Within MACE-MPA-0 (machine-learned potential), Ag2CuSnTe4 (space group I-42m, tetragonal) is found to have a unit-cell volume of 509.8 Å³, a number of formula units Z of 2 and a volume per atom of 31.87 Å³.
Within r²SCAN+rVV10, C9H11ClN6O2 (space group P21, monoclinic) is found to have a unit-cell volume (58 atoms) of 557.4 Å³.
BaMgGa4 (space group P6/mmm) was studied in DFT (PBEsol), where its unit-cell volume equals 133.4 Å³ and its number of atoms in the cell equals 6.
Within r²SCAN+rVV10, TlPdAuCl6 (space group Cm, monoclinic) is found to have a unit-cell volume (18 atoms) of 507.6 Å³.
Within DFT (PBEsol), SnCdS2 (space group P4/mmm) is found to have a unit-cell volume of 85.72 Å³ and a number of formula units Z of 1.
Within DFT (PBE), BaCu2As2 (space group C2/m) is found to have a unit-cell volume (10 atoms) of 210.4 Å³.
Within PET-MAD-S 1.6 (machine-learned potential), In2Al4As3PSb2 (space group C2) is found to have a unit-cell volume (Z = 2) of 628.7 Å³.
Within DFT (r2SCAN), Sc3In (space group Pmmn, orthorhombic) is found to have a unit-cell volume of 185.6 Å³ and a number of formula units Z of 2.
Within r²SCAN+rVV10, YAgTe2 (space group P-421m, tetragonal) is found to have a unit-cell volume (8 atoms) of 234.4 Å³.
MoCo5 (space group Cmmm, orthorhombic) was studied in DFT (PBEsol), where its unit-cell volume (Z = 2) equals 130.7 Å³ and its volume per atom equals 10.89 Å³.
Within PET-OMat-S (machine-learned potential), CaAlLaGa (space group F-43m) is found to have a unit-cell volume (16 atoms) of 421.2 Å³.
Within DFT (PBEsol), Tl2AlInSe4 (space group I-42m, tetragonal) is found to have a unit-cell volume of 418.2 Å³ and a number of formula units Z of 2.
C2H14Mn2N2O10P2 (space group P1, triclinic) was studied in r²SCAN+U+rVV10, where its unit-cell volume (32 atoms) equals 270.7 Å³.
Within DFT (PBEsol), Pb4O2F2IBr (space group Cmm2, orthorhombic) is found to have a unit-cell volume (20 atoms) of 447.3 Å³.
Within DFT (PBEsol), Ni4ZnO5 (space group Immm, orthorhombic) is found to have a unit-cell volume of 179.3 Å³, a number of atoms in the cell of 20 and a volume per atom of 8.966 Å³.
Within SevenNet-0+D3(BJ) (machine-learned potential), SnSrZr2O6 (space group Cmmm) is found to have a unit-cell volume of 282.6 Å³ and a number of atoms in the cell of 20.